compound; symmetry; system; expt.; functional; remark; result
CaTc2O8; P-3m1, No. 164; -; -; LDA; -; lowest zone-centre optic mode frequency (negative when imaginary) 49.42 1/cm
LaIr2B2; Fddd, No. 70; -; -; Eliashberg theory (on r²SCAN's linear response, with PBEsol's spin-orbit correction); -; "Sommerfeld constant from r2SCAN with any spin-orbit coupling correction included 7.77 mJ/(mol K²); r2SCAN superconducting critical temperature from the anisotropic Eliashberg equations with any spin–orbit coupling (SOC) correction applied 1.9 K; electron-phonon coupling strength 0.574; T_c (iso. Eliashberg, r2SCAN, incl. any SOC correction) 1.9 K; spread of the SC gap Δ(k) over the FS (r2SCAN, incl. any SOC correction) 19 %; intrinsic London penetration depth from r²SCAN, with any correction for spin-orbit coupling 74 nm"
cubic Na(100)/cubic TaC(100); -; -; -; r²SCAN+rVV10; -; "interfacial work of separation 0.81 J/m2; shortest distance across the interface 2.46 Å; work function of Na minus that of TaC -1.02 eV"
Sc2Cu5Al5; Pmmm, No. 47; -; -; r2SCAN; -; "optical dielectric constant (real part, 633 nm) 1.8; imaginary part of the dielectric constant at a wavelength of 633 nm 21"
BaSr2O3; Immm, No. 71; strontium vacancy, in the growth that favours it most; -; r²SCAN with HSE06 band edges; further charges may be stable; "formation energy in the -1 charge state with the Fermi level at the valence band maximum 3.38 eV; formation energy in the -2 charge state with the Fermi level at the valence band maximum 4.26 eV"
BaSn2P2; R-3m, No. 166; -; -; r²SCAN+rVV10; -; "main component V_zz of the EFG tensor at P -3.52 ×10²¹ V/m²; asymmetry parameter of the electric field gradient at P 0.00"
Mg2AgZn6; C2/m, No. 12; -; -; r2SCAN; -; "450 nm reflectance 78 %; 550 nm reflectance 71 %; 633 nm reflectance 70 %; 650 nm reflectance 71 %"
half-Heusler lithium zinc antimonide; -; p-type transport; -; HSE06 + spin-orbit coupling; -; "thermoelectric power (TEP) at 600 K with doping of 1e+18 per cubic centimetre 478 μV K⁻¹; thermoelectric power (TEP) at 600 K with doping of 1e+19 per cubic centimetre 285 μV K⁻¹; thermoelectric power (TEP) at 600 K with doping of 1e+20 per cubic centimetre 123 μV K⁻¹"
HoAgSe2; P212121; -; -; r2SCAN; -; bulk elastic modulus 58 GPa
ordered Mg0.2Cd0.8Te; I-4m2, No. 119; antisite cadmium on the tellurium sublattice, site 2c at 0 0.5 0.25, in the growth that favours it most; -; r²SCAN+rVV10 with HSE06 band edges; further charges may be stable; defect formation energy with E_F halfway between the VBM and CBM 2.11 eV
Ba3Ag2Zn2P4; P-3m1, No. 164; p-type transport; -; r²SCAN + spin-orbit coupling; The undoped crystal's own electrons and holes change the coefficient by 10 μV/K or more up to 10²⁰ per cm³ at 300 K, up to 10²⁰ at 600 K and up to 10²⁰ at 900 K, and the second set's often at heavier doping and lower temperature too. Those values hang on the overlap, and on giving electrons and holes the same relaxation time. r2SCAN can close a real gap; thermoelectric power (TEP) at 300 K with doping of 1e+21 per cubic centimetre 23 μV K⁻¹
Sb3O4Cl; P2/c, No. 13; at 300 K; -; r2SCAN; -; "cutoff frequency for 50% of the phonon heat transport 43 1/cm; cutoff frequency for 90% of the phonon heat transport 287 1/cm"
Sc3IrGa3Si2; P-62m, No. 189; -; -; r2SCAN; -; "average QTAIM atomic volume of Sc 11.3 Å3; average QTAIM atomic volume of Ir 24.1 Å3; average QTAIM atomic volume of Ga 15.5 Å3; average QTAIM atomic volume of Si 23.7 Å3"
NbS3-HP; P21/m; -; -; r²SCAN+rVV10; -; C46 13.3 GPa
Cr3Te2S2; C2/m, No. 12; -; -; r2SCAN; -; atomic volume 21.6 Å³/atom
Ir3In7; Im-3m, No. 229; -; -; r2SCAN; -; DOS at E_F 0.40 per eV per atom
Na3Np3GeS8; R-3m, No. 166; -; -; r2SCAN; -; magnetic moment per atom 0.67 μ_B/atom
Ce2YbPdPt2Sn3; Amm2, No. 38; -; -; r2SCAN; -; ΔH_f -1.05 eV/atom
AgAlF5; Immm, No. 71; -; -; r2SCAN; -; "m_e* along c 4.9 m_0; conduction-band effective mass along b 8.1 m_0; m_e* along a 23 m_0"
potassium cyanide; Cc, No. 9; -; KCN (cubic, Fm-3m): density = 1.553 g/cm³ (single crystal, 298 K), bulk modulus = 14.3 GPa (single crystal, 298 K, derived from single-crystal elastic constants); r2SCAN; -; "shear modulus of elasticity 4.0 GPa; elastic modulus 11.0 GPa; Poisson's ratio ν 0.39; crystal density 1.60 g/cm³; modulus of hydrostatic compression 16.0 GPa; universal elastic anisotropy index 14"
La2CuS4; P21/c; -; -; r2SCAN; -; "E_hull 1 meV/atom; cohesive energy per atom 5.26 eV/atom; crystal density 5.02 g/cm³"
LaAgOSe; P4/nmm, No. 129; +2% uniaxial strain along [001]; -; DD-RSH-CAM+SOC; -; theoretical E_g 2.44 eV
Sc3TaAl8; R3m; -; -; r2SCAN; -; mean ε2 over 800–2500 nm (interband only, no Drude term) 40
BiAuBr6; P-1, No. 2; -; -; r²SCAN+rVV10; -; "hole effective mass at 5° from the c axis 2.7 m_0; hole effective mass m_h* at 13° from [010] 4.2 m_0; hole effective mass at 6 degrees from the direction perpendicular to the bc plane 7.5 m_0"